First-principles data

| crystal | space group | method | result |
|---|---|---|---|
| Al1 Cu2 In1 S2 Se2 | No. 5 | r²SCAN | elastic constant C46 -0.8 GPa |
| Ca1 Cu1 Sb2 Sr1 | No. 36 | r2SCAN+rVV10 | elastic constant C44 11.6 GPa; elastic constant C55 27.2 GPa; elastic constant C66 40.4 GPa |
| Se6 Sn1 Te2 | No. 12 | r2SCAN+rVV10 | elastic constant C44 17.3 GPa; elastic constant C55 22.0 GPa; elastic constant C66 20.3 GPa; elastic constant C15 9.7 GPa; elastic constant C25 6.6 GPa; elastic constant C35 15.2 GPa |
| Ba3 Ga2 H6 O18 P6 | No. 148 | r²SCAN | elastic constant C11 93.7 GPa; elastic constant C12 35.1 GPa; elastic constant C13 48.8 GPa; elastic constant C33 139 GPa; elastic constant C44 37.9 GPa; elastic constant C14 -1.8 GPa |
| Ag2 Bi1 | No. 227 | r²SCAN | elastic constant C11 103 GPa; elastic constant C12 69.3 GPa; elastic constant C44 24.7 GPa |
| P4 S3 Sc8 | No. 12 | r²SCAN | elastic constant C44 54.0 GPa; elastic constant C55 53.5 GPa; elastic constant C66 51.6 GPa; elastic constant C15 0.7 GPa; elastic constant C25 1.2 GPa; elastic constant C35 0.7 GPa |